DFT results

Q: What does r²SCAN give for Ti4ON3 (space group Pm-3m)?
A: The entropy of lattice vibrations at 50 K is 3.2 J/(mol K), the entropy of lattice vibrations at 100 K is 26.4 J/(mol K), the entropy of lattice vibrations at 200 K is 85.6 J/(mol K), the entropy of lattice vibrations at 298 K is 140.0 J/(mol K), the entropy of lattice vibrations at 600 K is 260.0 J/(mol K) and the entropy of lattice vibrations at 1000 K is 357.6 J/(mol K).